Simulation summary

Task: estimate the Boltzmann equation in PET-MAD, on a structure that the potential relaxed and DFT didn't result for K6NaGeVO8 (P2_1, No. 4) (temperature: 300).
Answer: proportion of lattice thermal conductivity due to interband phonon tunnelling at 300 K (Boltzmann transport, machine-learned interatomic potential) 59.74 %, 4ph share of the total scattering rate of heat-carrying phonons at 300 K (phonon BTE with an ML potential) 13.6 %, phonon mean free path at 50% cumulative lattice thermal conductivity at 300 K (BTE, machine-learning potential) 5.3 nm, κ_lat (a axis, 300 K, MLIP-BTE) 0.59 W m-1 K-1, BTE-calculated LTC along the b axis at 300 K using a machine-learning force field (MLFF) 0.79 W m-1 K-1 and c-axis κ_lat at 300 K from Boltzmann transport with a machine-learned force field 0.65 W m-1 K-1

Q: What does Boltzmann equation in PET-MAD, on a structure that the potential relaxed and DFT didn't give for ordered Sr0.5Ca0.5S (R-3m, No. 166) (temperature: 300)?
A: The proportion of lattice thermal conductivity due to interband phonon tunnelling at 300 K (Boltzmann transport, machine-learned interatomic potential) is 1.29 %, the 4ph share of the total scattering rate of heat-carrying phonons at 300 K (phonon BTE with an ML potential) is 9.3 %, the phonon mean free path at 50% cumulative lattice thermal conductivity at 300 K (BTE, machine-learning potential) is 22.9 nm, the κ_lat (a axis, 300 K, MLIP-BTE) is 8.13 W m-1 K-1, the BTE-calculated LTC along the b axis at 300 K using a machine-learning force field (MLFF) is 8.13 W m-1 K-1 and the c-axis κ_lat at 300 K from Boltzmann transport with a machine-learned force field is 7.11 W m-1 K-1.